r2SCAN gives Sc₄GaC₂Bi (P-6m2) a volume of the unit cell of 144.1 Å³ and a number of formula units Z of 1.
MS1 predicts that Pt2Zn2Ge (P-3m1) (remark: doubtful: the cell isn't fully relaxed) has a volume of the unit cell (Z = 1) of 80.00 Å³ and a volume per atom of 16.00 Å³.
MACE-MPA-0 (machine-learned potential) gives CrHfCN (P4/mmm) a volume of the unit cell (Z = 1) of 41.40 Å³.
PBEsol gives Ba2ThO4 (Pbam) a volume of the unit cell (Z = 2) of 262.6 Å³.
PET-OMat-S (machine-learned potential) predicts that MgYAl₄ (P-3m1) has a volume of the unit cell (Z = 2) of 234.0 Å³.
PBEsol gives CuInSn6 (R-3) a volume of the unit cell (hexagonal axes) of 607.4 Å³, a number of atoms in the cell of 24 and a volume per atom of 25.31 Å³.
HSE06 gives alpha-gadolinium sesquisulfide a volume of the unit cell (20 atoms) of 444.4 Å³.
HSEsol gives RhPt₂Zn (C2/m) a volume of the unit cell (8 atoms) of 111.3 Å³.
r2SCAN gives BaRu₂Sn (R-3m) a volume of the unit cell (hexagonal axes) of 321.1 Å³, a number of atoms in the cell of 12 and a volume per atom of 26.76 Å³.
PBEsol gives SnGeO₄ (P-42₁m) a volume of the unit cell of 129.3 Å³ and a number of formula units Z of 2.
HSE06+D3(BJ) predicts that AlGaNP (P1) has a volume of the unit cell of 177.5 Å³ and a number of atoms in the cell of 12.
r2SCAN predicts that Sc2Mn5 (P1) has a volume of the unit cell (42 atoms) of 714.4 Å³.
r2SCAN gives LaInSb2 (Pnma) a volume of the unit cell (Z = 4) of 477.4 Å³.
r²SCAN+rVV10 gives magnesium bismuthide (R-3c) a volume of the unit cell (hexagonal axes) of 855.3 Å³, a number of formula units Z of 6 and a volume per atom of 28.51 Å³.
r2SCAN predicts that SrPtIn₃ (I4mm) has a volume of the unit cell of 257.0 Å³, a number of atoms in the cell of 10 and a volume per atom of 25.70 Å³.
PBE gives Cr3Ir (Pm-3n) (remark: doubtful) a volume of the unit cell (8 atoms) of 100.2 Å³.
r²SCAN+U gives Cu3Mn3Te2O16 (Cm) a volume of the unit cell (48 atoms) of 533.3 Å³.
r2SCAN predicts that Li2LaAl (Fm-3m) has a volume of the unit cell (16 atoms) of 343.7 Å³.
Tersoff (force field) gives Si₇Ge (R3) a volume of the unit cell (hexagonal axes) of 447.3 Å³, a number of formula units Z of 3 and a volume per atom of 18.64 Å³.
vdW-DF-cx gives platinum(II) sulfide (R-3m) a volume of the unit cell (hexagonal axes, Z = 6) of 208.7 Å³.
PET-MAD-S 1.6 (machine-learned potential) gives Hf₃Zr₃C₅N (P31m) a volume of the unit cell (12 atoms) of 151.5 Å³.
MACE-MPA-0 (machine-learned potential) gives CdHg₃Zn₂Se₆ (P1) a volume of the unit cell (Z = 1) of 338.7 Å³ and a volume per atom of 28.22 Å³.
r2SCAN gives Mo₃Co₂Ni (P-6m2) a volume of the unit cell (6 atoms) of 78.79 Å³.
PET-OMAD-S (machine-learned potential) predicts that Sr2AuSb (Fm-3m) has a volume of the unit cell (Z = 4) of 466.2 Å³.